Mg3MnTe4 (P-4m2) | r2SCAN+rVV10 | magnetic moment: 0.00 μB per atom
BiAl2Te4 (bismuth aluminum telluride) (I4/m) | r2SCAN+rVV10 | magnetic moment: 0.00 μB per atom
Sr2CoAuO (P4/mmm) | DFT-r2SCAN | magnetic moment: 0.20 μB per atom
NdCoRuSi2 (I-4m2) | DFT-r2SCAN (remark: 4f moments left out) | magnetic moment: 0.00 μB per atom